cubic Sc$_{3}$TeSe$_{3}$ (I4$_{1}$32) by r²SCAN -> smallest principal plasma frequency ħω_p 2.33 eV, second-largest principal plasma energy ħω_p as a fraction of the largest 1, solar-weighted absorptance of a planar surface 71 %, visible light transmittance of a film 10 nm thick 57 %, localised surface plasmon Q factor (−ε$_{1}$/ε$_{2}$) for 633 nm light 0.00, R(633 nm) 24 %
orthorhombic CaCoIr (Imma) by r²SCAN -> unscreened Drude plasma energy 4.45 eV, minimum unscreened plasma energy over polarizations 3.65 eV, ħω of the lowest plasmon 11.70 eV, localised surface plasmon Q factor (−ε$_{1}$/ε$_{2}$) for 633 nm light 0.13, α$_{s}$ (opaque sample) 40 %, visible light transmittance of a 10 nm film 21 %
Ag2HgSiTe3Se (Cm), holes by r2SCAN with spin–orbit coupling (remark: The undoped crystal's own electrons and holes change the coefficient by 10 μV/K or more up to 10¹⁸ per cm³ at 600 K and up to 10¹⁹ at 900 K, and the second set's often at heavier doping and lower temperature too. Those values, of which some even have their sign reversed, hang on the gap, and on giving electrons and holes the same relaxation time. r2SCAN usually makes a gap too narrow. HSE06 gives these bands a gap of 0.83 eV) -> Seebeck coefficient at 600 K and a carrier concentration of 1e+18 cm⁻³ 378 μV K⁻¹, Seebeck coefficient at 600 K and a carrier concentration of 1e+19 cm⁻³ 320 μV K⁻¹, Seebeck coefficient at 600 K and a carrier concentration of 1e+20 cm⁻³ 173 μV K⁻¹, Seebeck coefficient at 600 K and a carrier concentration of 1e+21 cm⁻³ 83 μV K⁻¹
monoclinic Sm$_{2}$RuGe$_{2}$ (C2/m) by HSE06 (remark: 4f levels left out) -> computed energy gap 0.00 eV
rhombohedral NaScO$_{2}$ (R$\bar{3}$m), lattice parameters set to NaYbO$_{2}$ values by MVS -> harmonic mean of the directional hole effective masses 2.321 m_0
cubic PdAgZnGa (F$\bar{4}$3m) by r²SCAN -> Ag–Zn nearest-neighbor distance 2.69 Å, Pd–Ga nearest-neighbor distance 2.69 Å, Pd–Zn nearest-neighbor distance 2.69 Å
tetragonal ZrNb$_{4}$Ir$_{5}$ (P4/mmm) by r²SCAN -> 400–700 nm absorption cross section per volume of a sphere in water in the small-particle limit 7.9 μm²/μm³, 700–1350 nm absorption cross section per volume of a sphere in water in the small-particle limit 7.0 μm²/μm³
monoclinic Hf$_{2}$Au$_{6}$In (C2/m) by r²SCAN -> electric field gradient V$_{zz}$ at Hf -9.13 ×10²¹ V/m², absolute value of the nuclear quadrupole coupling constant of hafnium 744 MHz, max. NQR freq. (Hf) 151 MHz, electric field gradient V$_{zz}$ at In 1.50 ×10²¹ V/m², quadrupole asymmetry parameter for indium 0.70